DFT results

With r2SCAN meta-GGA, we obtain for CaClEuN [R3m, #160] a europium 5d occupation number per atom of 1.2, an occupied Eu 5d band center relative to the valence band maximum of -3.20 eV, a europium 4f occupation number per atom of 6.8, an occupied Eu 4f band center relative to the valence band maximum of -0.19 eV, a nitrogen 2p occupation number per atom of 4.4 and an occupied N 2p band center relative to the valence band maximum of -2.69 eV.